ZrTi2Te (#63) was studied in DFT-r2SCAN, where its 4d orbital population per Zr atom (occupied states) equals 3.3, its occupied Zr 4d band centre relative to E_F equals -1.82 eV, its 3d orbital population per Ti atom (occupied states) equals 3.0, its occupied Ti 3d band centre relative to E_F equals -1.38 eV, its 5s orbital population per Te atom (occupied states) equals 1.6 and its occupied Te 5s band centre relative to E_F equals -13.48 eV.
ordered LaMg0.5Zn2.5 (#63) was studied in DFT-r2SCAN, where its 5d orbital population per La atom (occupied states) equals 2.9, its occupied La 5d band centre relative to E_F equals -1.59 eV, its 4f orbital population per La atom (occupied states) equals 0.1, its occupied La 4f band centre relative to E_F equals -1.10 eV, its 3d orbital population per Zn atom (occupied states) equals 10 and its occupied Zn 3d band centre relative to E_F equals -7.22 eV.
CoTiWO6 (#163) was studied in r²SCAN+U, where its 3d orbital population per Co atom (occupied states) equals 7.1, its occupied Co 3d band centre relative to the VBM equals -2.31 eV, its 3d orbital population per Ti atom (occupied states) equals 1.9, its occupied Ti 3d band centre relative to the VBM equals -3.58 eV, its 5d orbital population per W atom (occupied states) equals 2.9 and its occupied W 5d band centre relative to the VBM equals -4.70 eV.
La2Re3B7 (#54) was studied in DFT-r2SCAN, where its 2p orbital population per B atom (occupied states) equals 2.4 and its occupied B 2p band centre relative to E_F equals -4.56 eV.
Within DFT-r2SCAN, CaMg5Au6 (#10) is found to have a 5d orbital population per Au atom (occupied states) of 9.8 and an occupied Au 5d band centre relative to E_F of -4.94 eV.
diantimony trisulfide (#14) was studied in r²SCAN+rVV10, where its 5s orbital population per Sb atom (occupied states) equals 1.8, its occupied Sb 5s band centre relative to the VBM equals -8.09 eV, its 5p orbital population per Sb atom (occupied states) equals 2.5, its 3p orbital population per S atom (occupied states) equals 4.6 and its occupied S 3p band centre relative to the VBM equals -2.34 eV.
Within DFT-r2SCAN, Ba2MgIr2Ga (#72) is found to have a 5p orbital population per Ba atom (occupied states) of 5.9, an occupied Ba 5p band centre relative to E_F of -13.64 eV, a 5d orbital population per Ir atom (occupied states) of 8.6, an occupied Ir 5d band centre relative to E_F of -1.89 eV, a 4s orbital population per Ga atom (occupied states) of 1.4 and an occupied Ga 4s band centre relative to E_F of -6.44 eV.
Within DFT-r2SCAN, Ba3Pd2Au2Ge4 (Immm) is found to have a 5p orbital population per Ba atom (occupied states) of 6.0, an occupied Ba 5p band centre relative to E_F of -13.61 eV, a 4d orbital population per Pd atom (occupied states) of 9.3, an occupied Pd 4d band centre relative to E_F of -3.37 eV, a 5d orbital population per Au atom (occupied states) of 9.7 and an occupied Au 5d band centre relative to E_F of -4.79 eV.
HTeSe2 (#12) was studied in r²SCAN+rVV10, where its 4p orbital population per Se atom (occupied states) equals 4.4 and its occupied Se 4p band centre relative to E_F equals -3.32 eV.
Mg14ZrMn (#38) was studied in DFT-r2SCAN, where its 4d orbital population per Zr atom (occupied states) equals 3.9, its occupied Zr 4d band centre relative to E_F equals -1.17 eV, its 3d orbital population per Mn atom (occupied states) equals 5.5 and its occupied Mn 3d band centre relative to E_F equals -3.57 eV.
CrGeSe3 (#148) was studied in r²SCAN+rVV10, where its 3d orbital population per Cr atom (occupied states) equals 4.7, its occupied Cr 3d band centre relative to the VBM equals -1.84 eV, its 4s orbital population per Ge atom (occupied states) equals 1.3, its occupied Ge 4s band centre relative to the VBM equals -9.12 eV, its 4p orbital population per Ge atom (occupied states) equals 2.4 and its 4p orbital population per Se atom (occupied states) equals 4.4.
La2YRh4Ga3 (#115) was studied in DFT-r2SCAN, where its 4d orbital population per Rh atom (occupied states) equals 8.4, its occupied Rh 4d band centre relative to E_F equals -2.45 eV, its 4s orbital population per Ga atom (occupied states) equals 1.2, its occupied Ga 4s band centre relative to E_F equals -6.83 eV, its 4p orbital population per Ga atom (occupied states) equals 2.1 and its occupied Ga 4p band centre relative to E_F equals -2.66 eV.
Within DFT-r2SCAN, Sc9In2Al (#123) is found to have a 3d orbital population per Sc atom (occupied states) of 1.8, an occupied Sc 3d band centre relative to E_F of -1.07 eV, a 5s orbital population per In atom (occupied states) of 1.2, an occupied In 5s band centre relative to E_F of -5.91 eV, a 5p orbital population per In atom (occupied states) of 2.9 and an occupied In 5p band centre relative to E_F of -1.93 eV.
TaCrSi4 (#12) was studied in DFT-r2SCAN, where its 5d orbital population per Ta atom (occupied states) equals 4.5, its occupied Ta 5d band centre relative to E_F equals -2.85 eV, its 3d orbital population per Cr atom (occupied states) equals 5.5, its occupied Cr 3d band centre relative to E_F equals -2.03 eV, its 3p orbital population per Si atom (occupied states) equals 2.7 and its occupied Si 3p band centre relative to E_F equals -4.54 eV.
Within DFT-r2SCAN, YMnGe3 (#194) is found to have a 4d orbital population per Y atom (occupied states) of 2.1, an occupied Y 4d band centre relative to E_F of -3.61 eV, a 3d orbital population per Mn atom (occupied states) of 5.8, an occupied Mn 3d band centre relative to E_F of -2.95 eV, a 4s orbital population per Ge atom (occupied states) of 1.4 and an occupied Ge 4s band centre relative to E_F of -9.16 eV.
Within r²SCAN+rVV10, K3La3USe8 (#166) is found to have a 5f orbital population per U atom (occupied states) of 2.9, an occupied U 5f band centre relative to the VBM of -0.59 eV, a 4p orbital population per Se atom (occupied states) of 4.8 and an occupied Se 4p band centre relative to the VBM of -2.09 eV.
Within r²SCAN+U, alluaudite-type AgCo3(HPO4)2(PO4) is found to have a 4d orbital population per Ag atom (occupied states) of 9.9, an occupied Ag 4d band centre relative to the VBM of -1.40 eV, a 3d orbital population per Co atom (occupied states) of 7.2, an occupied Co 3d band centre relative to the VBM of -2.64 eV, a 1s orbital population per H atom (occupied states) of 0.4 and an occupied H 1s band centre relative to the VBM of -8.71 eV.
KPb2IO6 (#14) was studied in DFT-r2SCAN, where its 5p orbital population per I atom (occupied states) equals 1.4, its occupied I 5p band centre relative to the VBM equals -5.85 eV, its 2p orbital population per O atom (occupied states) equals 5.0 and its occupied O 2p band centre relative to the VBM equals -2.29 eV.
AcMg2TaN4 (#31) was studied in DFT-r2SCAN, where its 2p orbital population per N atom (occupied states) equals 4.4 and its occupied N 2p band centre relative to the VBM equals -1.85 eV.
Within r²SCAN+rVV10, RbSrNbS4 (P21/m) is found to have a 4p orbital population per Rb atom (occupied states) of 6.0, an occupied Rb 4p band centre relative to the VBM of -9.72 eV, a 4d orbital population per Nb atom (occupied states) of 3.9, a 3p orbital population per S atom (occupied states) of 4.8 and an occupied S 3p band centre relative to the VBM of -1.55 eV.
Pd5AgAu4 (#123) was studied in DFT-r2SCAN, where its 4d orbital population per Pd atom (occupied states) equals 9.4, its occupied Pd 4d band centre relative to E_F equals -2.01 eV, its 4d orbital population per Ag atom (occupied states) equals 9.8, its occupied Ag 4d band centre relative to E_F equals -4.23 eV, its 5d orbital population per Au atom (occupied states) equals 9.7 and its occupied Au 5d band centre relative to E_F equals -3.99 eV.
Within DFT-r2SCAN, Y2PdIn3 (Pmm2) is found to have a 4d orbital population per Y atom (occupied states) of 2.0, an occupied Y 4d band centre relative to E_F of -2.15 eV, a 4d orbital population per Pd atom (occupied states) of 9.3, an occupied Pd 4d band centre relative to E_F of -3.04 eV, a 5s orbital population per In atom (occupied states) of 1.1 and an occupied In 5s band centre relative to E_F of -6.12 eV.
SrLaAuTe3 (#11) was studied in r²SCAN+rVV10, where its 5d orbital population per La atom (occupied states) equals 1.9, its 4f orbital population per La atom (occupied states) equals 0.2, its occupied La 4f band centre relative to the VBM equals -1.53 eV, its 5d orbital population per Au atom (occupied states) equals 9.8, its occupied Au 5d band centre relative to the VBM equals -3.99 eV and its 5s orbital population per Te atom (occupied states) equals 1.8.
Within r²SCAN+rVV10, K8HBr3Cl4 (R-3m) is found to have a 3p orbital population per Cl atom (occupied states) of 5.8 and an occupied Cl 3p band centre relative to the VBM of -2.53 eV.